Q: What does PBEsol give for Sn$_2$CuAg [P$\bar{3}$m1]?
A: The unit cell volume is 81.41 Å³ and the number of formula units Z is 1.

Q: What does SevenNet-0 (machine-learned potential) give for GdKS$_2$ [R$\bar{3}$m]?
A: The unit cell volume (hexagonal axes, 12 atoms) is 322.7 Å³ and the volume per atom is 26.89 Å³.

Q: What does revPBE give for CdPbSe$_2$ [R3m]?
A: The unit cell volume (hexagonal axes) is 431.9 Å³, the number of formula units Z is 3 and the volume per atom is 35.99 Å³.

Q: What does r2SCAN give for Pd$_2$SrAs$_2$ [I4/mmm]?
A: The unit cell volume is 198.8 Å³, the number of formula units Z is 2 and the volume per atom is 19.88 Å³.

Task: estimate the WC result for InAsO$_4$ [I4$_1$/a].
Answer: unit cell volume (24 atoms) 266.3 Å³

Task: estimate the r2SCAN result for K2ZnGeCl6 [R3, #146] (remark: doubtful: two programs disagree under PBEsol).
Answer: unit cell volume (hexagonal axes, Z = 3) 954.2 Å³

Q: What does WC give for ScNi4In [F-43m]?
A: The unit cell volume (24 atoms) is 316.5 Å³.

Task: estimate the HSE06 result for ZnSn$_2$PbS$_4$ [Cm].
Answer: unit cell volume (16 atoms) 412.3 Å³